compound, space group, method, result
sodium rhodium sulfide (NaRhS₂), #164, PET-OMat-S (machine-learned potential), conventional cell volume (4 atoms) 72.81 Å³; volume per atom 18.20 Å³
C₅H₆IN₃O₂, #19, r2SCAN+D3(BJ), conventional cell volume (68 atoms) 820.1 Å³; volume per atom 12.06 Å³
Hg₂TeSe, #31, r2SCAN+D4, conventional cell volume 247.5 Å³; number of formula units Z 2
iridium boride (Ir₅B₄), #194, r²SCAN, conventional cell volume (Z = 2) 200.0 Å³
yttrium titanium phosphide (YTiP), #139, r²SCAN, conventional cell volume 228.4 Å³; number of formula units Z 4
Hf3Zr4Si, Pmm2, GGA-PBE, conventional cell volume (Z = 1) 173.6 Å³
CdHgTe2, P-4m2, GGA-PBEsol, conventional cell volume 137.7 Å³; number of atoms in the cell 4; volume per atom 34.43 Å³
La2IrAg, P4/mmm, MACE-MPA-0 (machine-learned potential), conventional cell volume (Z = 1) 99.87 Å³